DFT results

## Sc3BrCl7 (Cm)
r²SCAN+rVV10 results
exfoliation energy (E_exf): 11.5 meV/Å^2
layer exfoliation energy (ΔE_exf): 49 meV per atom
exfoliation energy relative to a lower-energy bulk stacking: 11.9 meV/Å^2
monolayer DOS at EF: 0.42 per eV per atom

## SbTeSe (C2/m)
r²SCAN+rVV10 results
exfoliation energy (E_exf): 25.4 meV/Å^2
layer exfoliation energy (ΔE_exf): 133 meV per atom
exfoliation energy relative to a lower-energy bulk stacking: 29.8 meV/Å^2

## Bi2SnS4 (R-3m)
r²SCAN+rVV10 results
exfoliation energy (E_exf): 17.6 meV/Å^2
layer exfoliation energy (ΔE_exf): 35 meV per atom
monolayer ionization potential: 6.14 eV

## Fe2NbS3 (P21/m)
r²SCAN+rVV10 results
exfoliation energy (E_exf): 20.4 meV/Å^2
layer exfoliation energy (ΔE_exf): 62 meV per atom
exfoliation energy relative to a lower-energy bulk stacking: 21.1 meV/Å^2
monolayer DOS at EF: 0.19 per eV per atom
VB–CB overlap (monolayer): 0.16 eV